Computed values

formula & symmetry & theory & mixing energy relative to Na$_2$In$_3$Br$_5$ and Na$_2$In$_3$Cl$_5$ in the C2/m structure [meV per atom] \\
\hline
monoclinic Na$_2$In$_3$BrCl$_4$ & C2/m, No. 12 & BLYP & 0.582 \\